Calculated properties

Crystal  Symmetry  experimental value  Functional  Remark  Result
rock-salt calcium monoselenide  -  smallest direct gap 4.9 eV (NaCl structure, 2 K, at X)  B3LYP  -  calculated minimum direct energy gap 4.52 eV
HgNp2Br6  P-31m, #162  -  HSE06  -  calculated minimum direct energy gap 3.21 eV
trimanganese bis(orthophosphate)  P21/c, #14  -  r2SCAN+U  -  calculated minimum direct energy gap 3.83 eV
K3NdBi2Se6  C2/m  -  r2SCAN+rVV10  4f levels left out  calculated minimum direct energy gap 2.39 eV
Rb3Nd2TbTe6  C2/m, #12  -  r2SCAN+rVV10  4f levels left out  calculated minimum direct energy gap 2.09 eV
RbC4O3SF9  P21/c, #14  -  HSE06  -  calculated minimum direct energy gap 7.61 eV; calculated electronic band gap E_g with SOC included 7.58 eV
KCdCo2Cl8  P-1  -  HSE06  -  calculated minimum direct energy gap 0.42 eV
Y2In2SeS3  P3m1, #156  -  HSE06  -  calculated minimum direct energy gap 2.41 eV; calculated electronic band gap E_g with SOC included 1.31 eV